Compound	Symmetry	Functional	Result
Nb2W3C2N3	P-6m2	MACE-MPA-0 (machine-learned potential)	unit cell volume (10 atoms) 104.4 Å³
Ga$_{6}$ThTe$_{8}$	P$\bar{3}$m1	r2SCAN+D4	cell volume V (Z = 1) 475.8 Å³
CaCeBi2O6	P-1	DFT-r2SCAN	unit cell volume (Z = 2) 339.6 Å³
KInGe$_{2}$O$_{6}$	C2/c	DFT (LDA)	volume of the unit cell 519.6 Å³; number of atoms in the cell 40; volume per atom 12.99 Å³
NiAs-type TiAs	-	MACE-MPA-0 (machine-learned potential)	cell volume 72.34 Å³; number of formula units Z 2; volume per atom 18.08 Å³
Nb$_{5}$Ir	C2/m	DFT-HSE06	unit cell volume 204.7 Å³; number of atoms in the cell 12
Cu$_{3}$Hg$_{2}$I$_{7}$	C222$_{1}$	r2SCAN+rVV10	conventional cell volume (48 atoms) 1590 Å³
NaN3	R-3m	DFT-PBEsol	unit cell volume (hexagonal axes, Z = 3) 174.5 Å³